First-principles data

Compound; Symmetry; Case; Functional; Result
tetragonal PbZnAuCuSe4; I-4, no. 82; lattice fixed to that of CuAuZnGeSe4; PBEsol; min. optical phonon freq. at Γ (imag. as negative) 11.47 1/cm
ScZrRuZn; P4mm; -; r2SCAN; "optical reflectivity R at 450 nm 48 %; optical reflectivity R at 550 nm 54 %; optical reflectivity R at 633 nm 56 %; optical reflectivity R at 650 nm 56 %"